Simulation summary

monoclinic Ga2S3 (Cc), neutral S vacancy, site 4a at 0.2 0.09 0.63, S-rich
functional: DFT (r2SCAN)
defect formation energy: 1.66 eV

ordered In0.8Ga0.2Sn (#65)
functional: DFT (r2SCAN)
absorption of a small sphere in water (400 to 700 nm): 4.2 μm²/μm³
absorption of a small sphere in water (700 to 1350 nm): 1.2 μm²/μm³

VCr2C2 (#63)
functional: DFT (r2SCAN)
states at the Fermi level per eV per atom of its element (V 3d): 0.92
states at the Fermi level per eV per atom of its element (Cr 3d): 0.88
states at the Fermi level per eV per atom of its element (C 2p): 0.095

Ba2AgGeSi2 (#69)
functional: DFT (r2SCAN)
interband ε2 (3 eV): 13
interband ε2 (5 eV): 7.0

non-crystalline O-Zr-Si (16.7 at.% Zr and 16.7 at.% Si, balance O), holes trapped by the film itself, averaged over sites
functional: hybrid DFT (HSE06)
remark: this method failed its lab check; a learned potential made the glass
effective correlation energy U (charge +1): -0.34 eV

LaAgZnIn (#216)
functional: DFT (r2SCAN)
interband ε2 (0.5 eV): 8.3
interband ε2 (0.75 eV): 11
interband ε2 (1 eV): 30
interband ε2 (1.25 eV): 32
interband ε2 (1.5 eV): 37
interband ε2 (2 eV): 16

CaTaSbO6 (P-31c)
functional: DFT (r2SCAN)
field gradient Vzz (O): 6.33 ×10²¹ V/m²
field gradient's asymmetry (O): 0.38
quadrupole coupling size (O): 3.92 MHz
highest NQR line (O): 1.14 MHz

Be4TeO3 (P-43m)
functional: MACE-MPA-0 (machine-learned potential)
energy of formation: -1.65 eV per atom

GaAlP2 (R3m)
functional: DFT (r2SCAN)
electronic permittivity: 8.34
ionic permittivity: 2.12
refractive index: 2.89
birefringence: 0.013
reflectance below the gap: 0.236
electronic polarisability: 13.8 Å³ per formula unit

Rb2MoS4 (101) (#62), top layer 2 S, then Rb, from the bulk band edges
functional: hybrid DFT (HSE06)
surface electron affinity: 3.65 eV

(NH4)2H2P2O6 (#56)
functional: hybrid DFT (HSE06)
calculated least direct gap: 6.88 eV
calculated band gap with spin-orbit coupling: 6.78 eV

Mg2HgZnS4 (R3m), R3m order with 10% unlike pairs
functional: hybrid DFT (HSE06)
energy of formation: -1.05 eV per atom